ZnMgS2 (Pmc2_1, orthorhombic); r2SCAN+D3(BJ)-ATM; unit cell volume: 167.0 Å³; number of formula units Z: 2
GaHf2B (R3m, rhombohedral); PET-OMat-S (machine-learned potential); unit cell volume (hexagonal axes, Z = 3): 212.6 Å³
Ni2GeSi (Pmc2_1, orthorhombic); r²SCAN; unit cell volume: 100.8 Å³; number of atoms in the cell: 8
CdSr2O3 (P-3m1, trigonal); PET-MAD-S 1.6 (machine-learned potential); unit cell volume (Z = 1): 93.46 Å³